GGA-PBEsol predicts that PdInO₂ (R3̄m, #166) has a unit-cell volume (hexagonal axes) of 166.2 Å³, a number of formula units Z of 3 and a volume per atom of 13.85 Å³.

r²SCAN predicts that LiSrN (Pnma, #62) has a cell volume V (12 atoms) of 198.4 Å³ and a volume per atom of 16.53 Å³.

TM predicts that MgCu₂B₂ (I4/mmm, #139) has a conventional cell volume of 103.5 Å³ and a number of formula units Z of 2.

r²SCAN predicts that Mg₂Sn₂GeO₈ (C2, #5) has a conventional cell volume (Z = 2) of 304.8 Å³.

r²SCAN predicts that Li₄FeSb₂ (P4̄m2, #115) has a unit cell volume of 127.9 Å³ and a number of formula units Z of 1.

r²SCAN+D3(BJ) gives ZrNb2MoS8 (Imm2) a volume of the unit cell of 473.1 Å³ and a number of atoms in the cell of 24.

r²SCAN predicts that K₂NaRhF₆ (Fm3̄m, #225) has a cell volume of 576.5 Å³ and a number of atoms in the cell of 40.

GFN1-xTB (tight binding) gives SnGe₇C₄ (Cm, #8) a unit cell volume of 397.0 Å³ and a number of formula units Z of 2.

LDA gives Ba₂RuN₂ (I4/mmm, #139) a cell volume (10 atoms) of 212.9 Å³.

GFN1-xTB (tight binding) gives AuCu5I6 (P3m1) a conventional cell volume of 367.5 Å³ and a number of atoms in the cell of 12.

GGA-PBEsol gives ScHfMo₄ (F4̄3m, #216) a conventional cell volume of 421.3 Å³ and a number of formula units Z of 4.

r²SCAN gives potassium chromite (I4̄2d, #122) a volume of the conventional unit cell (Z = 4) of 240.3 Å³ and a volume per atom of 15.02 Å³.

PET-MAD-S 1.6 (machine-learned potential) predicts that antifluorite dilithium sulfide has a unit cell volume (12 atoms) of 184.1 Å³ and a volume per atom of 15.35 Å³.

r²SCAN50 gives CsRbH2Cl4 (I422) a volume of the unit cell of 447.3 Å³, a number of formula units Z of 2 and a volume per atom of 27.96 Å³.

HSE06 gives BaGeTeO₆ (P312, #149) a unit cell volume (9 atoms) of 131.6 Å³.

EAM (force field) gives NiFe₉ (P6̄m2, #187) a unit cell volume (10 atoms) of 117.9 Å³.

GFN1-xTB (tight binding) predicts that Sn₄SiGe₅ (R3m, #160) has a unit cell volume (hexagonal axes, 30 atoms) of 828.2 Å³.

r²SCAN+U predicts that Ac₂BiNiO₆ (C2/m, #12) has a unit-cell volume (20 atoms) of 290.4 Å³ and a volume per atom of 14.52 Å³.

r²SCAN predicts that Ba5AgAu4 (P4/mmm) has a unit cell volume of 320.1 Å³ and a number of formula units Z of 1.

r²SCAN gives La₃Ga₂Al₃O₁₂ (I4₁/acd, #142) a unit-cell volume of 1949 Å³, a number of atoms in the cell of 160 and a volume per atom of 12.18 Å³.

SevenNet-l3i5 (machine-learned potential) gives Y₂NClI₂ (P4̄m2, #115) a unit-cell volume (Z = 1) of 157.1 Å³.

r²SCAN gives KSnBi (P6₃mc, #186) a unit cell volume (Z = 2) of 232.4 Å³.

HSEsol predicts that HfBr2Cl (Amm2) has a unit cell volume of 511.4 Å³ and a number of formula units Z of 4.

GGA-PBEsol gives Chevrel-phase Mo₃Te₄ a volume of the unit cell (hexagonal axes, 42 atoms) of 1038 Å³.